DFT results

TaOBr2Cl (space group C2/m, monoclinic), T = 600 K
functional: r²SCAN+rVV10
cubic forces at classical thermal displacements percent of harmonic: 24
four phonon percent of heat carrying phonons scattering: 25
tunnelling percent of conductivity: 11

Na2Cr2TiS6 (space group C2/m, monoclinic), T = 300 K
functional: r2SCAN
cubic forces at classical thermal displacements percent of harmonic: 19
four phonon percent of heat carrying phonons scattering: 11
tunnelling percent of conductivity: 10

FeGaTeO6 (space group P-31c), at 600 K
functional: r²SCAN+U
cubic forces at classical thermal displacements percent of harmonic: 18
four phonon percent of heat carrying phonons scattering: 6
tunnelling percent of conductivity: 13

Cr2TiO4 (space group I41/amd), at 300 K
functional: r²SCAN+U
cubic forces at classical thermal displacements percent of harmonic: 17
four phonon percent of heat carrying phonons scattering: 23
tunnelling percent of conductivity: 7